Calculated properties

pyrite-type PdSe2 by PBEsol → cell volume V (12 atoms) 233.2 Å³, volume per atom 19.43 Å³
ZrGe5P8 (#82) by PBEsol → cell volume V 534.3 Å³, number of atoms in the cell 28, volume per atom 19.08 Å³
ZnBi2O6 (P42/mnm) by PBE → cell volume V (Z = 2) 242.3 Å³
Ti4Te5S3 (Cm) by r2SCAN+D3(BJ) → cell volume V 589.0 Å³, number of formula units Z 2, volume per atom 24.54 Å³